First-principles data

Task: estimate the HSE06 hybrid DFT result for rhombohedral In₄PSb₃ (R3m, No. 160).
Answer: formation energy per atom -0.2 eV atom⁻¹